DFT results

r²SCAN run on Ru4Ir5 (space group I4/mmm, no. 139) finished: cell volume V (18 atoms) = 250.0 Å³
GGA-PBE run on ZrPtSiGe (space group Pmn21, no. 31) finished: cell volume V = 139.2 Å³, number of atoms in the cell = 8
MACE-MPA-0 (machine-learned potential) run on In3Ag5O4 (space group C2/m) finished: cell volume V (Z = 2) = 476.2 Å³
vdW-DF-cx run on TaMoS4 (space group Pm, no. 6) finished: cell volume V (6 atoms) = 107.5 Å³
r²SCAN+rVV10 run on AuNb2Se6 (space group C2/m, no. 12) finished: cell volume V = 407.7 Å³, number of atoms in the cell = 18
SevenNet-l3i5 (machine-learned potential) run on Tl3ClBr2 (space group Immm) finished: cell volume V = 447.5 Å³, number of formula units Z = 2, volume per atom = 37.29 Å³
LDA run on GeSi9 (space group R3m, no. 160) finished: cell volume V (hexagonal axes) = 600.7 Å³, number of formula units Z = 3, volume per atom = 20.02 Å³
GGA-PBEsol run on ordered Hf0.5Ti0.5O2 (space group R-3m, no. 166) finished: cell volume V (hexagonal axes, 18 atoms) = 177.2 Å³
HSE run on BaLa2Ru (space group R3m) finished: cell volume V (hexagonal axes) = 474.1 Å³, number of formula units Z = 3, volume per atom = 39.51 Å³
r²SCAN+rVV10 run on Pt3SSe2Te3 (space group P3m1, no. 156) finished: cell volume V (9 atoms) = 204.7 Å³
r²SCAN run on LuRhPdGe2 (space group I-4m2, no. 119) finished: cell volume V = 173.0 Å³, number of atoms in the cell = 10
r²SCAN+rVV10 run on Zr(TeO3)2 (space group P21/c) finished: cell volume V = 301.0 Å³, number of atoms in the cell = 18
r²SCANh run on Mg2GeO4 (space group Fd-3m) finished: cell volume V (56 atoms) = 556.1 Å³
rev-vdW-DF2 run on fluorite-type Al2Cu (space group Fm-3m) finished: cell volume V = 193.6 Å³, number of formula units Z = 4
MS2 run on RuGe (space group Pm-3m, no. 221) finished: cell volume V (Z = 1) = 26.99 Å³
r²SCAN run on Hg5ZnS3Se3 (space group P3m1, no. 156) finished: cell volume V = 320.6 Å³, number of atoms in the cell = 12